DFT results

At the PET-MAD-S 1.6+D3(BJ) (machine-learned potential) level, monoclinic InSe (C2/m) (remark: doubtful: it relaxed to a cell whose proportions differ from the given one's by over 8%) shows a volume of the unit cell of 215.5 Å³, a number of formula units Z of 4 and a volume per atom of 26.93 Å³.